Computed values

Within r2SCAN+D4, rhombohedral scandium(III) sulfide (space group No. 166) (element: S) is found to have an energy of a vacancy of S in a face of 4.23 eV.